Computed values

N3NbTa2 [P-6m2, #187] | DFT (r2SCAN) | compression modulus 352 GPa
Ga4PSb3 [P-43m, #215] | PET-OMAD-S (machine-learned potential) | compression modulus 54 GPa